{"formula": "Ga₃La₅PPt", "sg": "Imm2", "xc": "r²SCAN", "volume of the unit cell (20 atoms) [Å³]": 554.2}
{"formula": "CaMnO₆RuSr", "sg": "P2₁", "xc": "r2SCAN+U", "unit cell volume [Å³]": 231.8, "number of formula units Z": 2, "volume per atom [Å³]": 11.59}
{"formula": "Rb4LaCe3Se8", "sg": "R-3m", "xc": "r2SCAN+rVV10", "conventional cell volume (hexagonal axes, Z = 3) [Å³]": 1589}
{"formula": "Cl₉Cs₂Mn₃Rb", "sg": "R3̄m", "xc": "r2SCAN+U+rVV10", "cell volume V (hexagonal axes, 45 atoms) [Å³]": 1210}
{"formula": "S₂TeZn₃", "sg": "I4̄m2", "xc": "PET-OMAD-S (machine-learned potential)", "unit-cell volume (12 atoms) [Å³]": 263.3, "volume per atom [Å³]": 21.95}
{"formula": "AsIn₄P₂Sb", "sg": "C2", "xc": "r²SCAN", "unit-cell volume [Å³]": 915.6, "number of formula units Z": 4}
{"formula": "TlHgCl3", "sg": "Pnma", "xc": "r2SCAN+rVV10", "volume of the unit cell [Å³]": 536.0, "number of atoms in the cell": 20}
{"formula": "CaPdRuSi₂", "sg": "I4̄m2", "xc": "HISS", "volume of the unit cell (10 atoms) [Å³]": 166.4}
{"formula": "Co₅Ta₃", "sg": "Cmmm", "xc": "GGA-PBEsol", "conventional cell volume [Å³]": 203.8, "number of formula units Z": 2}
{"formula": "aluminum", "sg": "I4/mmm", "xc": "LDA", "unit cell volume [Å³]": 31.31, "number of atoms in the cell": 2}
{"formula": "Si3Se4", "sg": "C2/m", "xc": "r²SCAN", "cell volume V [Å³]": 295.7, "number of atoms in the cell": 14}
{"formula": "Co2FeAl", "sg": "P4/mmm", "xc": "HSE06", "unit cell volume [Å³]": 47.06, "number of atoms in the cell": 4}
{"formula": "AlC₂Mo₄Zn", "sg": "P6̄m2", "xc": "HSE06", "unit cell volume (Z = 1) [Å³]": 104.5}
{"formula": "GeLaRh", "sg": "P6̄m2", "xc": "GGA-PBEsol", "unit cell volume [Å³]": 64.53, "number of atoms in the cell": 3}
{"formula": "Al₂BN₂P", "sg": "Imm2", "xc": "GGA-PBEsol", "volume of the unit cell (Z = 2) [Å³]": 133.4}
{"formula": "AuHfPdPt", "sg": "I4̄m2", "xc": "r²SCAN", "unit cell volume (Z = 2) [Å³]": 132.5}
{"formula": "N₈Si₅Zr", "sg": "I4̄", "xc": "GGA-PBE", "unit-cell volume [Å³]": 300.2, "number of formula units Z": 2}
{"formula": "BiK₃OSe₃", "sg": "R3m", "xc": "r²SCAN", "volume of the conventional unit cell (hexagonal axes) [Å³]": 723.6, "number of atoms in the cell": 24}
{"formula": "YRu2GeP", "sg": "I4mm", "xc": "GGA-PBEsol", "cell volume [Å³]": 162.7, "number of formula units Z": 2}
{"formula": "OPS", "sg": "I4/mmm", "xc": "GGA-PBEsol", "cell volume [Å³]": 157.3, "number of atoms in the cell": 12, "volume per atom [Å³]": 13.11}
{"formula": "gold(I) iodide", "sg": "P3̄m1", "xc": "vdW-DF3-opt1", "unit cell volume [Å³]": 120.1, "number of formula units Z": 2}
{"formula": "Ti2Fe7", "sg": "Fmmm", "xc": "MACE-MPA-0 (machine-learned potential)", "unit-cell volume (36 atoms) [Å³]": 457.5, "volume per atom [Å³]": 12.71}
{"formula": "rutile CrO2", "sg": "P42/mnm", "xc": "GGA-PBEsol", "unit cell volume [Å³]": 55.63, "number of formula units Z": 2, "volume per atom [Å³]": 9.271}
{"formula": "Hg8S5Se3", "sg": "P3m1", "xc": "Stillinger-Weber (force field)", "unit-cell volume (16 atoms) [Å³]": 419.1}